Computed values

At the r2SCAN+rVV10 level, monoclinic C₉H₂₄Ga₂N₂ (space group P2/c, no. 13) shows an energy above the convex hull of 160 meV per atom, an energy of cohesion of 3.94 eV per atom and a calculated density of 1.60 g/cc. At the DFT-r2SCAN level, Li3HF2 (space group P3m1) shows an energy above the convex hull of 53 meV per atom, an energy of cohesion of 3.69 eV per atom and a calculated density of 1.66 g/cc. At the DFT-r2SCAN level, monoclinic AgZrO(AsO₄) (space group C2/c, no. 15) shows an energy above the convex hull of 27 meV per atom, an energy of cohesion of 5.23 eV per atom and a calculated density of 5.24 g/cc. According to DFT-r2SCAN, monoclinic Y₂Ag₃ScS₆ (space group C2/m, no. 12) has an energy above the convex hull of 38 meV per atom, an energy of cohesion of 4.70 eV per atom and a calculated density of 4.63 g/cc. According to DFT-r2SCAN, monoclinic SrMgGe₂O₆ (space group C2/c, no. 15) has an energy above the convex hull of 0.0 meV per atom, an energy of cohesion of 5.29 eV per atom and a calculated density of 4.68 g/cc. At the DFT-r2SCAN level, orthorhombic SrCeS₃ (space group Pnma, no. 62) shows an energy above the convex hull of 20 meV per atom, an energy of cohesion of 5.13 eV per atom and a calculated density of 4.36 g/cc. At the r2SCAN+rVV10 level, monoclinic C₈H₃ClN₄S₄ (space group P2₁/c, no. 14) shows an energy above the convex hull of 458 meV per atom, an energy of cohesion of 4.79 eV per atom and a calculated density of 1.93 g/cc. According to r2SCAN+U, rhombohedral TlIn₂NpI₆ (space group R3, no. 146) has an energy above the convex hull of 31 meV per atom and a calculated density of 4.95 g/cc. At the r2SCAN+rVV10 level, orthorhombic K₃WO(SH)S₃ (space group Pmn2₁, no. 31) shows an energy above the convex hull of 0.0 meV per atom, an energy of cohesion of 4.18 eV per atom, a calculated density of 3.06 g/cc and a DFT+SOC formation energy of -1.309 eV per atom. According to DFT-r2SCAN, AsPO5 (space group P212121) has an energy above the convex hull of 0.0 meV per atom, an energy of cohesion of 4.67 eV per atom and a calculated density of 3.92 g/cc. According to r2SCAN+rVV10, rhombohedral KIn₂AcBr₆ (space group R3, no. 146) has an energy above the convex hull of 96 meV per atom, an energy of cohesion of 3.46 eV per atom, a calculated density of 4.21 g/cc and a DFT+SOC formation energy of -1.554 eV per atom. At the r2SCAN+rVV10 level, cubic Fr₂AgSbBr₆ (space group Fm3̄m, no. 225) shows an energy above the convex hull of 0.0 meV per atom, a calculated density of 5.51 g/cc and a DFT+SOC formation energy of -1.220 eV per atom. According to r2SCAN+U, triclinic Sr₂FeWO₆ (space group P1̄, no. 2) has an energy above the convex hull of 0.0 meV per atom and a calculated density of 6.70 g/cc. At the r2SCAN+rVV10 level, tetragonal Rb₂Yb₂BiP (space group P4mm, no. 99) shows an energy above the convex hull of 122 meV per atom, an energy of cohesion of 2.90 eV per atom, a calculated density of 5.77 g/cc and a DFT+SOC formation energy of -0.832 eV per atom. When KZnBr3(H2O)2 (β, P212121) is measured, the density is 3.054 g/cm³ (single crystal, X-ray density). At the DFT-r2SCAN level, monoclinic KZnBr₃·2H₂O (space group P2₁/c, no. 14) shows an energy above the convex hull of 0.0 meV per atom, an energy of cohesion of 3.18 eV per atom and a calculated density of 3.09 g/cc. At the r2SCAN+rVV10 level, C7H6FNS (space group P-1) shows an energy above the convex hull of 233 meV per atom, an energy of cohesion of 4.96 eV per atom and a calculated density of 1.59 g/cc. At the r2SCAN+U level, 2H-BaNiO₃ shows an energy above the convex hull of 0.0 meV per atom and a calculated density of 6.13 g/cc. At the r2SCAN+rVV10 level, triclinic CsTiSeS₂ (space group P1̄, no. 2) shows an energy above the convex hull of 4 meV per atom, an energy of cohesion of 4.35 eV per atom and a calculated density of 3.62 g/cc. According to r2SCAN+U, MnAl2TiO6 (space group R3) has an energy above the convex hull of 60 meV per atom and a calculated density of 4.40 g/cc. According to r2SCAN+U, orthorhombic Ag₂Cu₂F₅ (space group Imma, no. 74) has an energy above the convex hull of 122 meV per atom and a calculated density of 6.33 g/cc. At the r2SCAN+rVV10 level, triclinic C₂₄H₁₆F₄N₂O₄ (space group P1̄, no. 2) shows an energy above the convex hull of 288 meV per atom, an energy of cohesion of 5.26 eV per atom and a calculated density of 1.65 g/cc. At the r2SCAN+rVV10 level, vacancy-ordered double perovskite Cs₂TcCl₆ shows an energy above the convex hull of 0.0 meV per atom, an energy of cohesion of 3.58 eV per atom and a calculated density of 3.65 g/cc. According to r2SCAN+U, CaVSiO5 (space group C2/c) has an energy above the convex hull of 0.0 meV per atom and a calculated density of 3.68 g/cc. At the DFT-r2SCAN level, tetragonal TlEuMo₂O₈ (space group P4/nnc, no. 126) shows an energy above the convex hull of 0.0 meV per atom, an energy of cohesion of 5.48 eV per atom, a calculated density of 6.04 g/cc and a DFT+SOC formation energy of -2.283 eV per atom.